crystal & symmetry & system & functional & result \\
\hline
TiZrW2Si2 & I4mm & - & r2SCAN & lowest optical phonon at the zone centre (negative if imaginary) 137.8 cm⁻¹ \\
Nb$_{5}$Pd & Cmmm, No. 65 & (010) plane strained biaxially by +1% & PET-OMat-S (machine-learned potential) & lowest optical phonon at the zone centre (negative if imaginary) 111.1 cm⁻¹ \\
BaPb$_{2}$V$_{6}$O$_{18}$ & C2, No. 5 & - & PET-OMAD-S+D3(BJ) (machine-learned potential) & lowest optical phonon at the zone centre (negative if imaginary) 37.40 cm⁻¹ \\
LaFClI & R3m, No. 160 & (0001)-plane biaxial strain: +1.5%, cell clamped out of plane & HSE06+D3 & lowest optical phonon at the zone centre (negative if imaginary) 76.14 cm⁻¹ \\
PdNiInSn & F$\bar{4}$3m, No. 216 & - & PBEsol & lowest optical phonon at the zone centre (negative if imaginary) 89.03 cm⁻¹; electron-phonon coupling constant λ 0.777; electrons' mean free path at 300 K 4.227 nm \\
Ti$_{2}$Hg & I4/mmm, No. 139 & - & rVV10 & lowest optical phonon at the zone centre (negative if imaginary) 88.96 cm⁻¹ \\
ordered TiTe$_{0.75}$Se$_{0.25}$ & C2, No. 5 & - & PBEsol & lowest optical phonon at the zone centre (negative if imaginary) 102.5 cm⁻¹ \\
Co$_{4}$Si & I4/m, No. 87 & -1.5% strain along the [001] axis, no transverse cell relaxation & MACE-MPA-0 (machine-learned potential) & lowest optical phonon at the zone centre (negative if imaginary) 175.8 cm⁻¹ \\